DFT results

r²SCAN gives Au3Cu4 (Immm, #71) a volume of 14 Å3/atom.